Calculated properties

Pd3RuSc4 (space group P4/mmm) by DFT-r2SCAN -> formation energy per atom -0.87 eV atom⁻¹
Sr5Sb2O2 (space group Pnma) by DFT-r2SCAN -> formation energy per atom -2.02 eV atom⁻¹
Pb6Te3Se2S (space group Pmm2) by rev-vdW-DF2 -> formation energy per atom -0.48 eV atom⁻¹
Zn5Pt3 (space group Cmmm) by DFT (LDA) (remark: doubtful: it includes the strain energy of another functional's geometry) -> formation energy per atom -0.46 eV atom⁻¹
MoW3S2Se4Te2 (space group P3m1) by DFT (LDA) (remark: doubtful: it includes the strain energy of another functional's geometry) -> formation energy per atom -0.58 eV atom⁻¹
Ga4Np (space group Imma) by DFT-r2SCAN -> formation energy per atom -0.38 eV atom⁻¹
Pd3Ba2As5 (space group Ibam) by DFT-r2SCAN -> formation energy per atom -0.74 eV atom⁻¹
MoZnSr2O6 (space group P2_1/c) by DFT-r2SCAN -> formation energy per atom -2.59 eV atom⁻¹